Calculated properties

Within r2SCAN meta-GGA, Fe5Ni4 in I4/mmm is found to have a highest phonon frequency ω_max of 321 cm^-1, a phonon band center of 204 cm^-1, a Debye temperature Θ_D based on the mean phonon frequency ⟨ω⟩ of 391 K, a largest phonon band gap of 0 cm^-1, a vibrational zero-point energy of 37.9 meV per atom and an isochoric specific heat capacity (298 K) of 0.401 J/g·K.